First-principles data

Formula; Symmetry; Method; Result
DyNi4Au; F-43m; r²SCAN; "plasma frequency 3.17 eV; rms electron group velocity at EF 2.43 ×10⁵ m/s; ρ0λ product 15.4 ×10⁻¹⁶ Ω m²; spin polarization of the current -8 %"
Bi4SbS7; Cm; r2SCAN+rVV10; "plasma frequency 2.63 eV; rms electron group velocity at EF 4.66 ×10⁵ m/s; ρ0λ product 36.4 ×10⁻¹⁶ Ω m²; ωp,min 1.18 eV; maximum plasma frequency 3.58 eV; resistivity × MFP along the best axis 22.9 ×10⁻¹⁶ Ω m²"
Sn₂In₃PdSr₃; P6̄2m; r²SCAN; "plasma frequency 3.28 eV; rms electron group velocity at EF 5.54 ×10⁵ m/s; ρ0λ product 26.9 ×10⁻¹⁶ Ω m²; ωp,min 3.03 eV; maximum plasma frequency 3.40 eV; resistivity × MFP along the best axis 26.5 ×10⁻¹⁶ Ω m²"
Sn₃Al₂Ba₃; Cmcm; r²SCAN; "plasma frequency 1.64 eV; rms electron group velocity at EF 3.66 ×10⁵ m/s; ρ0λ product 70.0 ×10⁻¹⁶ Ω m²; ωp,min 1.08 eV; maximum plasma frequency 2.21 eV; resistivity × MFP along the best axis 39.3 ×10⁻¹⁶ Ω m²"
ZrNb2Ru; Immm; r²SCAN; "plasma frequency 5.66 eV; rms electron group velocity at EF 6.58 ×10⁵ m/s; ρ0λ product 10.6 ×10⁻¹⁶ Ω m²; ωp,min 4.40 eV; maximum plasma frequency 6.34 eV; resistivity × MFP along the best axis 8.74 ×10⁻¹⁶ Ω m²"
Rh₁₂RuFe₃; P4/mmm; r²SCAN; "plasma frequency 4.48 eV; rms electron group velocity at EF 3.57 ×10⁵ m/s; ρ0λ product 9.57 ×10⁻¹⁶ Ω m²; ωp,min 3.24 eV; maximum plasma frequency 4.98 eV; resistivity × MFP along the best axis 7.77 ×10⁻¹⁶ Ω m²"
CuNiMg; Imma; r²SCAN; "plasma frequency 5.26 eV; rms electron group velocity at EF 5.24 ×10⁵ m/s; ρ0λ product 9.59 ×10⁻¹⁶ Ω m²; ωp,min 4.93 eV; maximum plasma frequency 5.54 eV; resistivity × MFP along the best axis 8.64 ×10⁻¹⁶ Ω m²"
Ni14ZnSn; P4/mmm; r²SCAN; "plasma frequency 4.40 eV; rms electron group velocity at EF 2.82 ×10⁵ m/s; ρ0λ product 10.3 ×10⁻¹⁶ Ω m²; ωp,min 3.95 eV; maximum plasma frequency 4.61 eV; resistivity × MFP along the best axis 9.60 ×10⁻¹⁶ Ω m²"
Au₃CaBa; Cmcm; r²SCAN; "plasma frequency 3.54 eV; rms electron group velocity at EF 5.70 ×10⁵ m/s; ρ0λ product 24.2 ×10⁻¹⁶ Ω m²; ωp,min 3.24 eV; maximum plasma frequency 4.03 eV; resistivity × MFP along the best axis 18.4 ×10⁻¹⁶ Ω m²"
Ga₄Zn₃NiLa₂; P4̄m2; r²SCAN; "plasma frequency 4.42 eV; rms electron group velocity at EF 5.82 ×10⁵ m/s; ρ0λ product 15.5 ×10⁻¹⁶ Ω m²; ωp,min 3.81 eV; maximum plasma frequency 4.69 eV; resistivity × MFP along the best axis 13.5 ×10⁻¹⁶ Ω m²"
NbHfSb; Pnma; r²SCAN; "plasma frequency 3.08 eV; rms electron group velocity at EF 4.02 ×10⁵ m/s; ρ0λ product 22.6 ×10⁻¹⁶ Ω m²; ωp,min 2.61 eV; maximum plasma frequency 3.38 eV; resistivity × MFP along the best axis 18.9 ×10⁻¹⁶ Ω m²"
CuPt₅Rh₄; P4/mmm; r²SCAN; "plasma frequency 6.13 eV; rms electron group velocity at EF 4.36 ×10⁵ m/s; ρ0λ product 6.43 ×10⁻¹⁶ Ω m²; ωp,min 5.13 eV; maximum plasma frequency 6.57 eV; resistivity × MFP along the best axis 5.39 ×10⁻¹⁶ Ω m²"
Ag₄SbTe₂; C2; r2SCAN+rVV10; "plasma frequency 2.11 eV; rms electron group velocity at EF 3.91 ×10⁵ m/s; ρ0λ product 45.4 ×10⁻¹⁶ Ω m²; ωp,min 1.60 eV; maximum plasma frequency 2.48 eV; resistivity × MFP along the best axis 34.1 ×10⁻¹⁶ Ω m²"
CaMgAu6; Pmm2; r²SCAN; "plasma frequency 6.29 eV; rms electron group velocity at EF 10.1 ×10⁵ m/s; ρ0λ product 13.1 ×10⁻¹⁶ Ω m²; ωp,min 5.82 eV; maximum plasma frequency 6.73 eV; resistivity × MFP along the best axis 12.0 ×10⁻¹⁶ Ω m²"
ZrAsTe; Immm; r²SCAN; "plasma frequency 1.16 eV; rms electron group velocity at EF 3.17 ×10⁵ m/s; ρ0λ product 126 ×10⁻¹⁶ Ω m²; ωp,min 0.99 eV; maximum plasma frequency 1.44 eV; resistivity × MFP along the best axis 89.2 ×10⁻¹⁶ Ω m²"
CuAu2Zn3; Cmmm; r²SCAN; "plasma frequency 8.65 eV; rms electron group velocity at EF 13.2 ×10⁵ m/s; ρ0λ product 8.91 ×10⁻¹⁶ Ω m²; ωp,min 8.55 eV; maximum plasma frequency 8.78 eV; resistivity × MFP along the best axis 8.57 ×10⁻¹⁶ Ω m²"